Computed values

formula & symmetry & case & functional & result \\
\hline
Y2O2(CO3) & Cmcm & temperature: 300 & Boltzmann equation in r2SCAN & BTE-calculated mean phonon thermal conductivity κ$_{ph}$ at 300 K using the r²SCAN functional 3.52 W m-1 K-1; minimum over directions of the r2SCAN lattice thermal conductivity (LTC) at 300 K 3.10 W m-1 K-1; ratio of maximum to minimum directional lattice thermal conductivity at 300 K from the Boltzmann transport equation with the r2SCAN functional 1.24; mean ratio of phonon line width to phonon frequency at 300 K (DFT-BTE, r2SCAN) 5.03 %; wave-like tunneling fraction of the lattice thermal conductivity at 300 K from the Boltzmann transport equation with r2SCAN 11.83 % \\
Na2HfTe3 & C2/m & - & hybrid DFT (HSE06) & calculated E$_g$^dir 1.76 eV; calculated SOC-corrected band gap 1.24 eV; calculated direct gap E$_g$,dir with spin-orbit coupling included 1.67 eV \\
Cs$_2$SrPa$_2$S$_7$ & #139 & - & r2SCAN+rVV10 & calculated direct gap E$_g$,dir with spin-orbit coupling included 1.41 eV \\
PdP$_3$O$_9$ & #2 & - & DFT (r2SCAN) & ⟨q$_{Bader}$⟩(Pd) 1.50 e; ⟨q$_{Bader}$⟩(P) 3.87 e; ⟨q$_{Bader}$⟩(O) -1.46 e \\
Rb$_4$NaCu$_3$F$_{12}$ & #139 & - & DFT (r2SCAN) & ⟨q$_{Bader}$⟩(Rb) 0.90 e; ⟨q$_{Bader}$⟩(Na) 0.91 e; ⟨q$_{Bader}$⟩(Cu) 1.53 e; ⟨q$_{Bader}$⟩(F) -0.76 e \\
Cs2AuSb & Cmcm & - & rMS-RPBEl & conduction-band effective mass 0.55 mₑ \\
Sc$_2$O$_3$ & #167 & substitutional vanadium impurity at the scandium site & the study of a defect (r2SCAN, along one configuration coordinate) & FWHM of the defect emission band at 300 K 0.68 eV; defect Huang-Rhys factor S 14.9 \\
C10H19NO6 & P1 & - & hybrid DFT (HSE06) & calculated E$_{gap}$ 6.71 eV \\